DFT results

- Mn<sub>7</sub>As<sub>3</sub> [No. 139]: r2SCAN+rVV10 cell volume V (Z = 2) 289.4 Å³
- TiTaSe<sub>4</sub> [No. 2]: r2SCAN+rVV10 cell volume V (Z = 1) 133.3 Å³, volume per atom 22.22 Å³
- MgCoHfO<sub>4</sub> [No. 91]: r2SCAN+U cell volume V (Z = 4) 327.3 Å³
- MoSi2 [P4/mmm]: r²SCAN cell volume V (3 atoms) 47.44 Å³
- ordered ZnSe<sub>0.5</sub>Te<sub>0.5</sub> [No. 156]: GAM cell volume V (12 atoms) 337.5 Å³
- MnTa<sub>4</sub>N<sub>5</sub> [No. 63]: r²SCAN cell volume V (Z = 4) 421.2 Å³
- Li<sub>2</sub>PdSb [No. 216]: r2SCAN+rVV10 cell volume V 252.2 Å³, number of formula units Z 4
- LiAuZn<sub>2</sub> [No. 225]: r²SCAN cell volume V 232.6 Å³, number of formula units Z 4
- CaMn3Co4O12 [Im-3]: PBE+U cell volume V (Z = 2) 394.8 Å³, volume per atom 9.870 Å³
- BaCaZr<sub>2</sub>O<sub>6</sub> [No. 65]: GGA-PBE cell volume V (20 atoms) 289.4 Å³
- SnS<sub>2</sub> [No. 227]: r²SCAN cell volume V 1138 Å³, number of formula units Z 16
- Bi2TeS2 [Pnma]: r2SCAN+rVV10 cell volume V (Z = 4) 597.6 Å³, volume per atom 29.88 Å³